orthorhombic copper germanium selenide (Cu2GeSe3) by GGA-PBEsol => lowest Γ-point phonon frequency excluding acoustic modes (imaginary reported as negative) 50.65 cm^-1, orientation-averaged linear thermal expansion coefficient αL(300 K) 8.480 10⁻⁶/K, macroscopic Grüneisen parameter at 300 K 0.970, molar heat capacity at constant pressure and 300 K 143.88 J/(mol K), entropy S at T = 298.15 K 225.30 J/(mol K); vs experiment: linear thermal expansion coefficient 8.4 10⁻⁶/K (300 K), heat capacity 148 J/(mol K) (300 K), standard entropy 223.4 J/(mol K) (298 K, EMF)
BaNi9As5 (P6_3/mmc) by r²SCAN => energy above the hull (EAH) 0.0 meV atom⁻¹, E_coh 4.37 eV/atom, density of states at the Fermi level 0.62 per eV per atom, bare electronic specific heat coefficient γ 21.9 mJ/(mol K²), theoretical density 7.93 g/cm3
glassy C-B (42 at.% B, balance C, mass density 1.859 g cm⁻³) by r2SCAN+rVV10 (remark: a learned potential made the glass) => phonon contribution to the entropy at 300 K 0.904 k_B per atom, zero-point energy 136 meV atom⁻¹
LaPb2Bi2 (Cmcm) by r2SCAN+rVV10, harmonic, at constant volume => harmonic vibrational heat capacity at 298 K calculated with r2SCAN 123.5 J/(mol K)
Ti2TaSi3 (P2/m) by PBEsol+DMFT => Sommerfeld coefficient 10.632 mJ/(mol K²)
LaY4 (I4/m) by r²SCAN => energy above the hull (EAH) 75 meV atom⁻¹, E_coh 4.01 eV/atom, density of states at the Fermi level 1.27 per eV per atom, bare electronic specific heat coefficient γ 14.90 mJ/(mol K²), theoretical density 4.78 g/cm3
MgAu4Al (C2/m) by r²SCAN => energy above the hull (EAH) 7 meV atom⁻¹, E_coh 3.57 eV/atom, density of states at the Fermi level 0.27 per eV per atom, bare electronic specific heat coefficient γ 3.78 mJ/(mol K²), theoretical density 13.72 g/cm3, heat of formation with spin-orbit effects included -0.419 eV/atom
Sc6CuIn3 (P2_1/m) by r²SCAN => energy above the hull (EAH) 81 meV atom⁻¹, E_coh 3.91 eV/atom, density of states at the Fermi level 0.63 per eV per atom, bare electronic specific heat coefficient γ 14.9 mJ/(mol K²), theoretical density 5.17 g/cm3
L12 VCo3 by PBEsol+DMFT => Sommerfeld coefficient 11.436 mJ/(mol K²)
AgInS2 (Pna21) by r²SCAN => 50 K vibrational entropy 30.4 J/(mol K), 100 K vibrational entropy 64.4 J/(mol K), 200 K vibrational entropy 116.0 J/(mol K), 298 K vibrational entropy 151.6 J/(mol K), 600 K vibrational entropy 218.4 J/(mol K), 1000 K vibrational entropy 268.8 J/(mol K)
Nb6RuPd (I4/mmm) by r²SCAN => energy above the hull (EAH) 76 meV atom⁻¹, E_coh 6.27 eV/atom, density of states at the Fermi level 0.86 per eV per atom, bare electronic specific heat coefficient γ 16.16 mJ/(mol K²), theoretical density 9.30 g/cm3
CrSbS2 (R-3m) by r²SCAN => energy above the hull (EAH) 45 meV atom⁻¹, E_coh 3.66 eV/atom, density of states at the Fermi level 0.15 per eV per atom, bare electronic specific heat coefficient γ 1.40 mJ/(mol K²), theoretical density 4.70 g/cm3, heat of formation with spin-orbit effects included -0.677 eV/atom
BaSrZn2O2Se2 (P3m1) by r²SCAN => 50 K vibrational entropy 33.6 J/(mol K), 100 K vibrational entropy 98.4 J/(mol K), 200 K vibrational entropy 198.4 J/(mol K), 298 K vibrational entropy 268.0 J/(mol K), 600 K vibrational entropy 400.0 J/(mol K), 1000 K vibrational entropy 500.8 J/(mol K)
Ti2Fe (I4/mmm) by r²SCAN => energy above the hull (EAH) 65 meV atom⁻¹, E_coh 4.77 eV/atom, density of states at the Fermi level 1.22 per eV per atom, bare electronic specific heat coefficient γ 8.61 mJ/(mol K²), theoretical density 5.81 g/cm3
In6Ga5Sn (C2/m) by r²SCAN => E_coh 2.58 eV/atom, density of states at the Fermi level 0.42 per eV per atom, bare electronic specific heat coefficient γ 11.8 mJ/(mol K²), theoretical density 6.81 g/cm3, heat of formation with spin-orbit effects included 0.075 eV/atom
NiCu6Ga (I4/mmm) by r²SCAN => energy above the hull (EAH) 22 meV atom⁻¹, E_coh 3.94 eV/atom, density of states at the Fermi level 0.35 per eV per atom, bare electronic specific heat coefficient γ 6.56 mJ/(mol K²), theoretical density 9.13 g/cm3
Nb4In3 (I4/mmm) by PBEsol+DMFT => Sommerfeld coefficient 11.781 mJ/(mol K²)
CuGa2S4 (P-3m1) by PBEsol+DMFT => Sommerfeld coefficient 6.629 mJ/(mol K²)
Ba10Al3Ge7 (P6_3/mcm) by r²SCAN => energy above the hull (EAH) 0.0 meV atom⁻¹, E_coh 3.55 eV/atom, density of states at the Fermi level 0.25 per eV per atom, bare electronic specific heat coefficient γ 12.0 mJ/(mol K²), theoretical density 4.72 g/cm3; vs experiment: density 4.77 g/cm³ (direct density measurement)
amorphous Ti37Si33Nb30 oxide by r2SCAN+rVV10 (remark: a learned potential made the glass) => phonon contribution to the entropy at 300 K 2.06 k_B per atom, zero-point energy 83.4 meV atom⁻¹
Mo3B4 (Immm) by PBEsol+DMFT => Sommerfeld coefficient 8.400 mJ/(mol K²)
Na3ScU2S6 (C2/m) by r²SCAN => energy above the hull (EAH) 15 meV atom⁻¹, E_coh 4.82 eV/atom, density of states at the Fermi level 0.08 per eV per atom, bare electronic specific heat coefficient γ 2.3 mJ/(mol K²), theoretical density 4.77 g/cm3, heat of formation with spin-orbit effects included -1.817 eV/atom
potassium calcium bromide (KCaBr3) (Pnma) by r2SCAN+rVV10 => 50 K vibrational entropy 46.0 J/(mol K), 100 K vibrational entropy 104.0 J/(mol K), 200 K vibrational entropy 180.5 J/(mol K), 298 K vibrational entropy 228.0 J/(mol K), 600 K vibrational entropy 314.0 J/(mol K), 1000 K vibrational entropy 377.0 J/(mol K)
monoclinic Rb2KScF6 by r²SCAN => 50 K vibrational entropy 55 J/(mol K), 100 K vibrational entropy 134 J/(mol K), 200 K vibrational entropy 256 J/(mol K), 298 K vibrational entropy 341 J/(mol K), 600 K vibrational entropy 505 J/(mol K), 1000 K vibrational entropy 631 J/(mol K)